Computed values

Calculations on hole-type charge carriers in RePbO₄Cl (Pmn2₁) with r²SCAN with spin–orbit coupling yield an absolute Seebeck coefficient S(T = 600 K) at doping level N = 1e+18 cm⁻³ of 746 uV/K, an absolute Seebeck coefficient S(T = 600 K) at doping level N = 1e+19 cm⁻³ of 548 uV/K, an absolute Seebeck coefficient S(T = 600 K) at doping level N = 1e+20 cm⁻³ of 350 uV/K and an absolute Seebeck coefficient S(T = 600 K) at doping level N = 1e+21 cm⁻³ of 159 uV/K. Calculations on electron carriers in Cs₂GeCl₆ (Fm3̄m) with r²SCAN with spin–orbit coupling yield an absolute Seebeck coefficient S(T = 600 K) at doping level N = 1e+18 cm⁻³ of -524 uV/K, an absolute Seebeck coefficient S(T = 600 K) at doping level N = 1e+19 cm⁻³ of -328 uV/K, an absolute Seebeck coefficient S(T = 600 K) at doping level N = 1e+20 cm⁻³ of -148 uV/K and an absolute Seebeck coefficient S(T = 600 K) at doping level N = 1e+21 cm⁻³ of -38 uV/K. Calculations on electrons in ThNiSn (F-43m) with HSE06 with spin–orbit coupling yield an absolute Seebeck coefficient S(T = 600 K) at doping level N = 1e+18 cm⁻³ of -37 uV/K, an absolute Seebeck coefficient S(T = 600 K) at doping level N = 1e+19 cm⁻³ of -164 uV/K, an absolute Seebeck coefficient S(T = 600 K) at doping level N = 1e+20 cm⁻³ of -226 uV/K and an absolute Seebeck coefficient S(T = 600 K) at doping level N = 1e+21 cm⁻³ of -78 uV/K. With HSE06 with spin–orbit coupling, we obtain for electron carriers in MgSb₂O₆ (P4₂/mnm) an absolute Seebeck coefficient S(T = 600 K) at doping level N = 1e+18 cm⁻³ of -433 uV/K, an absolute Seebeck coefficient S(T = 600 K) at doping level N = 1e+19 cm⁻³ of -241 uV/K and an absolute Seebeck coefficient S(T = 600 K) at doping level N = 1e+20 cm⁻³ of -86 uV/K.